DFT results

| compound | space group | method | result |
|---|---|---|---|
| KAgZn<sub>3</sub>SO<sub>3</sub> | Cm, No. 8 | SevenNet-0 (machine-learned potential) | conventional cell volume 302.3 Å³; number of atoms in the cell 18; volume per atom 16.79 Å³ |
| Ca2AgSb | Fm-3m | LDA | conventional cell volume 390.8 Å³; number of atoms in the cell 16 |